Boltzmann equation in PBEsol run on β-SiC, temperature: 300 finished: PBEsol-BTE ⟨κ_lat⟩ at 300 K = 477.27 W/m-K, PBEsol Boltzmann-transport lattice thermal conductivity κl along the lowest-κ direction at 300 K = 477.27 W/m-K, max/min anisotropy ratio of κ_lat at 300 K from Boltzmann transport calculations using the PBEsol functional = 1.00, average phonon linewidth-to-frequency ratio at 300 K from the Boltzmann transport equation with PBEsol = 0.1 %, interband tunnelling share of κ_lat at 300 K (Boltzmann equation, PBEsol functional) = 1 %; vs measured: thermal conductivity 490 W/(m K) (β (3C), single crystal, 300 K)
Boltzmann equation in PBEsol run on BaSr₂UN₄ (space group Fmm2) finished: PBEsol-BTE ⟨κ_lat⟩ at 300 K = 2.40 W/m-K
Boltzmann equation in PBEsol run on Be₂ThF₈ (space group I-4m2), temperature: 300 finished: PBEsol-BTE ⟨κ_lat⟩ at 300 K = 2.11 W/m-K
Boltzmann equation in PBEsol run on YZnAsO (space group P4/nmm), temperature: 300 finished: PBEsol-BTE ⟨κ_lat⟩ at 300 K = 4.90 W/m-K
Boltzmann equation in PBEsol run on SrTa₂S₄ (space group Imm2), temperature: 300 finished: PBEsol-BTE ⟨κ_lat⟩ at 300 K = 12.42 W/m-K
Boltzmann equation in PBEsol run on YCuSe₂ (space group P3m1) finished: PBEsol-BTE ⟨κ_lat⟩ at 300 K = 4.41 W/m-K